Al₆In₁₇YO₃₆ (No. 1); DFT (r2SCAN); unit cell volume: 713.4 Å³; number of formula units Z: 1
InTe₂ (No. 164); DFT (r2SCAN); unit cell volume (Z = 1): 91.20 Å³; volume per atom: 30.40 Å³
ordered Mg₀.₅Zn₀.₅Se (No. 115); DFT (PBE); unit cell volume: 101.0 Å³; number of atoms in the cell: 4
Ta3VMo2 (P4/mmm); optB88-vdW; unit cell volume: 98.85 Å³; number of formula units Z: 1
Mo₄C₃ (No. 166); DFT (r2SCAN); unit cell volume (hexagonal axes): 240.0 Å³; number of formula units Z: 3
Ba₃S₂Se (No. 187); DFT (PBEsol); unit cell volume: 196.4 Å³; number of atoms in the cell: 6
TlAu₂C₃N₃ (No. 8); DFT (r2SCAN); unit cell volume: 355.3 Å³; number of atoms in the cell: 18
BaSb (No. 189); vdW-DF-cx; unit cell volume (12 atoms): 505.7 Å³
InSiCN (No. 156); WC; unit cell volume (Z = 1): 50.17 Å³
Sc2MoC2N (P63/mmc); DFT (PBEsol); unit cell volume (12 atoms): 130.9 Å³
MgB4O7 (Cmcm); r2SCAN+rVV10; unit cell volume: 360.0 Å³; number of atoms in the cell: 48
NiAs-type magnesium selenide; DFT (r2SCAN); unit cell volume: 81.83 Å³; number of formula units Z: 2; volume per atom: 20.46 Å³
MgCd3SeTe3 (P3m1); DFT (PBEsol); unit cell volume: 259.8 Å³; number of formula units Z: 1
Sn₂Au₂NiIn (No. 71); DFT (PBEsol); unit cell volume: 230.9 Å³; number of formula units Z: 2
α-hafnium nitride bromide; DFT (PBE); unit cell volume: 145.5 Å³; number of formula units Z: 2; volume per atom: 24.25 Å³
BaGaSn (P-6m2); DFT (r2SCAN); unit cell volume: 191.0 Å³; number of formula units Z: 2
SiGe (No. 164); vdW-DF-cx; unit cell volume: 87.92 Å³; number of formula units Z: 2; volume per atom: 21.98 Å³
BaCu2Al (C2/m); DFT (r2SCAN); unit cell volume: 183.3 Å³; number of formula units Z: 2
ordered CdS₀.₇₅Se₀.₂₅ (No. 139); optB88-vdW; unit cell volume (16 atoms): 347.9 Å³
Zr2Sb (I4/mmm); DFT (r2SCAN); unit cell volume (12 atoms): 272.3 Å³
spinel Cr₂ZnSe₄; MS2; unit cell volume (56 atoms): 1155 Å³
Cd₃ZnLi₄As₄ (No. 215); PET-OMAD-S (machine-learned potential); unit cell volume: 232.3 Å³; number of formula units Z: 1
AlGaNiCu (No. 99); DFT (PBEsol); unit cell volume: 49.28 Å³; number of formula units Z: 1
Ta₅Si (No. 65); DFT (r2SCAN); unit cell volume (Z = 2): 206.5 Å³; volume per atom: 17.21 Å³